* ScPTe [Pnma]: r2SCAN meta-GGA volume 21.2 Å3/atom
* Be2AuGaSe4 [I-42m]: GGA-PBEsol (remark: doubtful) orientationally averaged electronic relative permittivity ε<sub>r</sub>,∞ 8.986, orientationally averaged refractive index in the long-wavelength limit 2.998
* Co<sub>2</sub>InGe [Fm-3m]: PET-OMat-S (machine-learned potential) (remark: without LO-TO splitting) highest phonon wavenumber at q = 0 (without LO–TO splitting) 203 cm-1
* NaCu<sub>4</sub>As<sub>2</sub> [R-3m]: r2SCAN meta-GGA L* 71, CIELAB a* -4, CIE 1976 b* coordinate -1, chroma C* 4
* amorphous SiN:H (43 at.% Si, 21 at.% N and 36 at.% H, density 2.066 g/cm³): r2SCAN+rVV10 (remark: a learned potential made the glass) mean Z*_H -0.46 e, mean Z*_N -2.64 e, mean Z*_Si 1.68 e
* Sr2CaAsN [Imma]: r2SCAN with spin–orbit coupling (remark: The undoped crystal's own electrons and holes change the coefficient by 10 μV/K or more up to 10¹⁸ per cm³ at 900 K, and the second set's often at heavier doping and lower temperature too. Those values hang on the gap, and on giving electrons and holes the same relaxation time. r2SCAN usually makes a gap too narrow. HSE06 gives these bands a gap of 1.09 eV) undoped electrical conductivity over relaxation time at 600 K 0.0023 ×10¹⁸ per Ω m s, undoped electrical conductivity over relaxation time at 900 K 0.048 ×10¹⁸ per Ω m s
* Rb<sub>3</sub>PdBr<sub>6</sub> [P2<sub>1</sub>/c]: r2SCAN+rVV10 energy above hull (E<sub>hull</sub>) 74 meV per atom, E<sub>coh</sub> 2.89 eV/atom, theoretical density 4.02 g cm⁻³
* Hf4AlN2 [Cmcm]: r2SCAN meta-GGA Hf 5d contribution to N(E<sub>F</sub>) in states per eV per Hf atom 0.50, Al 3p contribution to N(E<sub>F</sub>) in states per eV per Al atom 0.13, N 2p contribution to N(E<sub>F</sub>) in states per eV per N atom 0.071
* Ti5Nb5P6 [Amm2]: r2SCAN meta-GGA D(E<sub>F</sub>) 0.59 per eV per atom
* BaPd2PAs [I4/mmm], neutral As vacancy, 30-atom cell, from the pure elements: r2SCAN meta-GGA defect formation energy 2.04 eV
* skutterudite Co2Ge3S3 [R-3], (01-12) surface, ending in Ge2S2 over Co2GeS, from the bulk band edges: HSE06 hybrid DFT surface electron affinity 3.65 eV
* GaAlTeS [R3m]: r2SCAN+rVV10 heat of formation -0.64 eV/atom
* CsNi3ScHf3Te8 [P3m1], temperature: 300: Boltzmann equation in PET-MAD, on a structure that the potential relaxed and DFT didn't ratio of coherences' conductivity κ<sub>C</sub> to total lattice thermal conductivity at 300 K (Boltzmann equation, machine-learned force field) 9.46 %, fractional four-phonon scattering rate Γ<sub>4</sub>/Γ<sub>tot</sub> of heat-carrying phonons at 300 K from the Boltzmann transport equation (BTE) using an ML interatomic potential 5.7 %, phonon mean free path at 50% cumulative lattice thermal conductivity at 300 K (BTE, machine-learning potential) 24.9 nm, phonon thermal conductivity along a at 300 K from the BTE with MLIP force constants 1.18 W/m·K, phononic thermal conductivity κ<sub>ph</sub> parallel to the crystallographic b axis at 300 K from the BTE with a machine learning potential (MLP) 1.18 W/m·K, κ<sub>L</sub>,c(300 K) from MLIP + phonon BTE 0.10 W/m·K
* Ta<sub>3</sub>CoGa<sub>2</sub>C [Fd-3m]: r2SCAN meta-GGA D(E<sub>F</sub>) 0.37 per eV per atom
* alpha-Al2O3 [R-3c], Ge on Al's site next to Si on Al's site: HSE06 hybrid DFT pairing energy for Ge<sub>Al</sub> (q = +1) + Si<sub>Al</sub> (q = +1) ⇌ (Ge<sub>Al</sub>–Si<sub>Al</sub>) (q = +2) (positive if bound) -0.42 eV, pairing energy for Ge<sub>Al</sub> (q = -1) + Si<sub>Al</sub> (q = +1) ⇌ (Ge<sub>Al</sub>–Si<sub>Al</sub>) (q = 0) (positive if bound) 0.57 eV, pairing energy for Ge<sub>Al</sub> (q = -1) + Si<sub>Al</sub> (q = -1) ⇌ (Ge<sub>Al</sub>–Si<sub>Al</sub>) (q = -2) (positive if bound) 1.34 eV
* SrBe<sub>2</sub>N<sub>2</sub> [I4/mcm], T = 600 K: r2SCAN meta-GGA median group velocity of heat-carrying phonons along the direction of highest thermal conductivity 4.9 km/s, median relaxation time of heat-carrying phonons along the highest-κ direction 1.0 ps
* CoNi<sub>2</sub>Cu [R-3m]: r2SCAN meta-GGA real part of the relative permittivity at 633 nm -13, absorptive part ε<sub>2</sub> of the complex permittivity for 633 nm light 19
* AgP10 [P-1]: r2SCAN+rVV10 shear modulus 15.6 GPa, elastic modulus 38.9 GPa, Poisson's ratio (μ) 0.24, theoretical density 2.90 g cm⁻³, K 17.9 GPa, elastic anisotropy index Aᵁ 5.5
* Rb2MnF5 [P4/mmm]: r2SCAN+U shear modulus 13.4 GPa, elastic modulus 34.1 GPa, Poisson's ratio (μ) 0.27, theoretical density 3.52 g cm⁻³, K 22.4 GPa, elastic anisotropy index Aᵁ 1.8
* MnCoAl<sub>4</sub> [P4/mmm]: GGA-PBEsol a-axis lattice constant 3.015 Å, lattice constant c 8.427 Å, theoretical density 4.808 g cm⁻³, average distance from each atom to its closest neighbor 2.495 Å, mean separation ⟨d⟩ between cobalt and its 8 closest neighbors 2.498 Å
* Sr<sub>3</sub>GeS [Pnma]: r2SCAN meta-GGA heat of formation -1.31 eV/atom
* Rb<sub>3</sub>Cd<sub>2</sub>Br<sub>7</sub> [I4/mmm]: HSE06 hybrid DFT computed minimum direct band gap 3.20 eV, computed electronic band gap E<sub>g</sub> with SOC included 2.66 eV, computed SOC-corrected minimum direct gap 3.02 eV
* Ag5Au6Sb [Immm]: r2SCAN meta-GGA interband ε<sub>2</sub> at 3 eV 8.2, interband ε<sub>2</sub> at 5 eV 4.5
* BaNi<sub>2</sub>V<sub>2</sub>O<sub>8</sub> (barium nickel vanadate) [R-3], T = 600 K: r2SCAN+U cutoff frequency for 50% of the phonon heat transport 57 cm-1, cutoff frequency for 90% of the phonon heat transport 265 cm-1